Calculated properties

optB88-vdW predicts that Rb₂Zn₃(SeO₃)₄ (space group P2₁/c) has a volume of the unit cell of 1457 Å³ and a number of atoms in the cell of 84.